DFT results

Calculations on ordered ScSb0.5P0.5 (R-3m) with r2SCAN yield an EFG asymmetry (P) of 0.00.